DFT results

1. ZnSiP2 in R3m: PET-MAD-S 1.6 (machine-learned potential) conventional cell volume (hexagonal axes, 12 atoms) 229.5 Å³
2. Ca4ClF7 in Pm, #6: BLYP+D3 cell volume 186.6 Å³, number of formula units Z 1
3. Cd2TeS in Pna2_1, #33: HSEsol volume of the unit cell 462.4 Å³, number of formula units Z 4
4. In2TeS4 in I4/m: r²SCAN+rVV10 cell volume (14 atoms) 357.7 Å³, volume per atom 25.55 Å³